* tetragonal PtPdBaAs2 (I4/mmm, No. 139): r2SCAN meta-GGA convex hull distance ΔE_hull 10 meV per atom, energy of cohesion 4.40 eV atom⁻¹, N(E_F) 0.39 per eV per atom, bare electronic specific heat coefficient γ 4.55 mJ/(mol K²), density ρ 9.25 g/cm3, E_form (SOC) -0.881 eV atom⁻¹
* tetragonal Zn3Ni (I4/mmm, No. 139): PBEsol+DMFT linear specific heat coefficient γ 2.760 mJ/(mol K²)
* La2IrAl3 (P63/mmc): r2SCAN meta-GGA convex hull distance ΔE_hull 20 meV per atom, energy of cohesion 5.01 eV atom⁻¹, N(E_F) 0.58 per eV per atom, bare electronic specific heat coefficient γ 8.16 mJ/(mol K²), density ρ 7.19 g/cm3, E_form (SOC) -0.717 eV atom⁻¹
* Sr2MgGa3Sn4 (P-4m2): r2SCAN meta-GGA convex hull distance ΔE_hull 95 meV per atom, energy of cohesion 3.04 eV atom⁻¹, N(E_F) 0.29 per eV per atom, bare electronic specific heat coefficient γ 6.9 mJ/(mol K²), density ρ 5.47 g/cm3, E_form (SOC) -0.350 eV atom⁻¹
* tetragonal ordered Ca0.25Sr0.75S (P4/mmm, No. 123): r2SCAN meta-GGA lowest Γ-point phonon frequency excluding acoustic modes (imaginary reported as negative) 64.70 cm^-1, linear CTE α_avg (300 K) 13.32 ppm/K, α_⊥c(300 K) 13.86 ppm/K, linear thermal expansion coefficient parallel to the c axis at 300 K 12.25 ppm/K, Grüneisen coefficient at a temperature of 300 K 1.474, molar heat capacity at constant pressure and 300 K 47.82 J/(mol K)
* amorphous Si77Al23 oxide: r2SCAN+rVV10 (remark: a learned potential made the glass; the cells have voids) vibrational entropy S_vib at 300 K 1.70 k_B per atom, vibrational zero-point energy 102 meV per atom
* PtPdHgIn (Pmmm): PBEsol+DMFT linear specific heat coefficient γ 3.792 mJ/(mol K²)
* hexagonal Ga3NiPt2Y3 (P-62m, No. 189): PBEsol+DMFT linear specific heat coefficient γ 16.317 mJ/(mol K²)